[r²SCAN+U] LiVO(PO4)·2H2O (Cmce): electron mass (along a) = 4.7 m_e, electron mass (along b) = 6.3 m_e
[r²SCAN] L12-ordered Fe3Pt, -2.4% equibiaxial strain in (110): density = 11.55 g/cm³, mean distance to the nearest neighbour = 2.584 Å, shortest distance from Pt to its first shell of neighbours = 2.584 Å, longest distance from Pt to its first shell of neighbours = 2.760 Å, strain normal to the (110) plane = 4.236 %
[r²SCAN] Ba2Fe2Si2C (C2/m): mean Bader charge (Ba) = 1.25 e, mean Bader charge (Fe) = 0.00 e, mean Bader charge (Si) = -0.65 e, mean Bader charge (C) = -1.19 e
[PBEsol+DMFT] NbTi3CN3 (P3m1): largest lasting moment of a d shell in the paramagnet = 0.214 μB, largest instantaneous moment of a d shell = 1.631 μB, mass enhancement of the quasiparticles = 1.233